First-principles data

sodium lithium copper silicide (Na₂LiCu₃Si₆) (R32, rhombohedral) / r2SCAN / theoretical density: 2.651 g cm⁻³ / mean distance to the closest neighbouring atom: 2.453 Å / cell parameter a: 6.825 Å / c lattice constant: 19.20 Å / average distance from the Si site to its first coordination shell: 2.265 Å
amorphous Si72Y28 oxynitride with 10% N / r2SCAN+rVV10 (remark: a learned potential made the glass) / mass per unit volume: 3.34 g cm⁻³